r2SCAN+rVV10 predicts that ZrSe2S (P21/m) has a total spin moment of 0.00 μB per formula unit.